Calculated properties

Task: estimate the DFT (PBEsol) result for Ir5Cd [P4/mmm] (lattice fixed to that of Pt5Cd).
Answer: DOS near EF (about ±0.2 eV) 0.991 states/eV per atom

Task: estimate the HSE12s result for Na3HgF6 [R3] (at 4 GPa) (remark: doubtful: the average over energy may be far from the value at the Fermi level itself, and can even change the other way).
Answer: DOS near EF (about ±0.2 eV) 0.967 states/eV per atom